r2SCAN+U predicts that CoAgF₅ [#15] has an energy separation to the next valence band of the same spin of 0.42 eV.
HSE06 predicts that interstitial H in Rb2GeS3 [C2/m] has an ε(+1/-1) − E_v of 2.12 eV and an E_c − ε(+1/-1) of 1.27 eV.